Computed values

| compound | space group | theory | result |
|---|---|---|---|
| CrWSb4 | I422 | DFT-PBEsol | cell volume (12 atoms) 241.0 Å³; volume per atom 20.08 Å³ |
| zinc-blende GeC | F-43m | DFT-r2SCAN | cell volume 95.51 Å³; number of atoms in the cell 8 |
| Zn4AsPN6 | Cm | DFT (LDA) | cell volume 255.5 Å³; number of atoms in the cell 24 |
| Mo3N | P-6m2 | optB88-vdW | cell volume (4 atoms) 53.31 Å³; volume per atom 13.33 Å³ |
| NaAlSnPbO6 | R3 | SevenNet-0 (machine-learned potential) | cell volume (hexagonal axes, Z = 3) 368.1 Å³ |
| SrAgAuGa2 | Imm2 | DFT-r2SCAN | cell volume (Z = 2) 218.1 Å³ |
| C15 HfCo2 | Fd-3m | DFT (LDA) | cell volume 302.3 Å³; number of atoms in the cell 24 |
| CuCoP | P4/nmm | DFT-r2SCAN | cell volume 70.81 Å³; number of atoms in the cell 6 |